DFT results

We ran DFT (r2SCAN) on MgCoAl₃ (space group #62) and found that its CIE 1976 lightness is 81, its CIELAB a* is 2, its b* (CIELAB color) is -2 and its CIE 1976 a,b chroma is 2.
We ran r²SCAN shifted to the HSE06 gap on BaAg₂SiS₄ (space group #23) and found that its a-axis refractive index at 589 nm is 2.53, its refractive index nb at 589 nm is 2.52 and its refractive index n in the crystallographic c direction at λ = 589 nm is 2.39.
We ran LAK on YAlO₂S (space group #99) and found that its theoretical min. direct gap is 4.293 eV.
We ran r²SCAN+rVV10 on C₁₈H₁₀F₈ (space group #2) and found that its electron band mass is 26.00 m₀.
We ran DFT (r2SCAN) on Al₅C₃N (space group #186) and found that its axial strain εa (%) at a volume strain of 1% is 0.33 and its percentage lattice strain Δc/c at 1% volume dilatation is 0.34.
We ran hybrid DFT (HSE06) on Mo on Zn's site in zinc-blende ZnSe (space group F-43m) and found that its zero-phonon line for electron capture in charge state +2 is 1.62 eV, its lattice reorganization energy λ (e⁻ capture, initial q = +2) is 0.40 eV, its mean phonon energy Eph for capture of an electron by the +2 charge state is 21 meV, its HR factor S, lower limit (e⁻ capture, charge state +2) is 18.8, its classical electron capture barrier for charge state +2 is 0.92 eV and its free-to-bound emission peak (radiative electron capture, initial q = +2) is 1.22 eV.
We ran DFT (r2SCAN) on TiCrMn (space group #74) and found that its magnetization M is 0.29 Bohr magnetons per atom.
We ran DD-r²SCANH on 8H-silicon carbide (space group #186) and found that its theoretical min. direct gap is 4.177 eV. In the lab, SiC (3C, F-43m) shows a smallest direct gap of 6.0 eV (298 K).
When VCoRuAl (space group F-43m) is calculated with DFT (r2SCAN), the relative change in magnetic moment per unit volumetric strain, (dM/M)/(dV/V) is 1.63 and the bulk modulus B is 218 GPa.
We ran r²SCAN+rVV10 with HSE06 band edges on a V₃B₄(001) contact on InGaO₃(112̄0) (remark: this method failed a lab check: a barrier's change between two metals on one substrate) and found that its Ec − EF at the interface is -0.18 eV and its EF − Ev at the interface is 3.47 eV.
When CoMn3O8 (space group P63mc) is calculated with r²SCAN+U, the Mn quadrupolar coupling constant CQ (absolute value) is 12.6 MHz and the highest-frequency Mn NQR line is 3.35 MHz.
When the Zr_La defect in α-lanthanum sulfide (crystallographic site 4c, frac. coords. [0.26, 0.25, 0.96]) is calculated with r²SCAN+rVV10 with HSE06 band edges, the E(+/0) - E_VBM is 1.71 eV and the E_CBM - E(+/0) is 0.02 eV.
When Mo2Zn9Ga3 (space group P-3m1) is calculated with DFT (r2SCAN), the shear modulus of elasticity is 59.3 GPa, the elastic modulus (E) is 152 GPa, the Poisson's coefficient ν is 0.28, the calculated density is 7.43 g/cm³, the bulk modulus B is 114 GPa and the universal anisotropy index (5G_V/GR + KV/KR − 6) is 0.15.
When the Al_Si defect in Ba₃Si₂B₆O₁₆ (space group #2) (growth conditions giving the lowest defect formation energy) is calculated with r²SCAN with HSE06 band edges (remark: further charges may be stable), the formation energy at the VBM for charge state 0 is 1.11 eV and the formation energy at the VBM for charge state -1 is 2.69 eV.
We ran r²SCAN+SOC on Y₂TeS (space group #160) (remark: doubtful: it includes the strain energy of another functional's geometry) and found that its formation energy per atom is -1.96 eV per atom.
We ran DD-RSH-CAM on the N_O defect in Ba₆Sc₂Al₄O₁₅ (space group #13) (atomic position 2e: 0, 0.72, 0.25) and found that its E(3+/2+) - E_VBM is 2.13 eV, its E_CBM - E(3+/2+) is 4.78 eV, its E(0/−) - E_VBM is 3.51 eV and its E_CBM - E(0/−) is 3.40 eV.
We ran r²SCAN+rVV10 with HSE06 band edges on the Sbᵢ defect in SrZn₂Sb₂ (space group #164) (growth conditions giving the lowest defect formation energy) (remark: further charges may be stable) and found that its formation energy at the VBM for charge state +1 is 2.87 eV, its formation energy at the VBM for charge state 0 is 3.04 eV and its formation energy at the VBM for charge state -1 is 3.19 eV.
When Sc₂S₂Se (space group #71) is calculated with DFT-PBEsol, the isotropic aggregate VS is 3.214 km s⁻¹ and the Debye characteristic temperature from elastic data is 378.9 K.
When SrCu4P3 (space group P4/mmm) is calculated with HSEsol, the theoretical energy band gap is 0.00 eV.
We ran r²SCAN and HSE06 on Gd4Zr3O12 (space group P-1) and found that its highest polar longitudinal optical phonon frequency is 720 cm⁻¹.
We ran DFT (r2SCAN) on SrPr₂Sc₂O₇ (space group #139) and found that its B/G is 2.05, its longitudinal acoustic velocity is 6.67 km s⁻¹, its transverse wave speed cT is 3.62 km s⁻¹, its average sound velocity is 4.04 km s⁻¹, its Debye temperature θD is 499 K and its minimum lattice thermal conductivity is 1.3 W m-1 K-1.
When Sr₆Rh₂Sn (space group #71) is calculated with DFT (r2SCAN), the average volume per atom is 33.8 Å^3/atom.
When a slab model of the (100) surface of Co₂PtSi₂ (roughly 13 angstroms thick, using the ordered phase's crystallographic axes, outermost cobalt atoms replaced by ruthenium) is calculated with DFT-PBEsol, the electron work function is 4.67 eV.
We ran hybrid DFT (HSE06) on interstitial W in anatase TiO2 (space group I41/amd) and found that its E(4+/3+) - E_VBM is 3.24 eV and its E_CBM - E(4+/3+) is 0.43 eV.
We ran r²SCAN+U on K₃Sr₂WO₆ (space group #2) and found that its hole effective mass along a direction 9° from [11̄1] is 19 m₀ and its hole effective mass along a direction 17° from [011] is 26 m₀.
When KTl2InCl6 (space group R-3) is calculated with r²SCAN+rVV10, the average Bader charge of K is 0.86 e, the average Bader charge of Tl is 0.77 e, the average Bader charge of In is 1.76 e and the average Bader charge of Cl is -0.69 e.
We ran DFT (r2SCAN) on MgZrNi2Sb2 (space group I-42d) and found that its mean optical dielectric constant is 18.63.
We ran r²SCAN+rVV10 on a (110)-oriented surface of CuC₅N₂H₅I (space group #2) (outermost layer I, subsurface H) and found that its filled surface-state level above Ev is 0.12 eV and its azimuthally averaged tensile surface stress is 0.0 N/m.
When YAg3 (space group Pmmn) is calculated with DFT (r2SCAN), the K0 is 85 GPa.
We ran DFT (r2SCAN) on K₂TaF₇ (potassium heptafluorotantalate) (space group #62) and found that its theoretical min. direct gap (incl. SOC) is 6.28 eV.
We ran DFT-PBEsol on Ga2BN2P (space group Imm2) (-1% uniaxial strain along [001]) and found that its theoretical energy band gap is 1.26 eV.
We ran r²SCAN+rVV10 on SiSe₂ (silicon diselenide) (space group #14) and found that its electron occupation of the 3p subshell per silicon atom is 2.3, its electron occupation of the 4p subshell per selenium atom is 4.4 and its occupied Se 4p band center relative to the valence band maximum is -2.22 eV.